We ran r2SCAN meta-GGA on δ-AuSn and found that its conventional cell volume is 91.89 Å³, its number of formula units Z is 2 and its volume per atom is 22.97 Å³.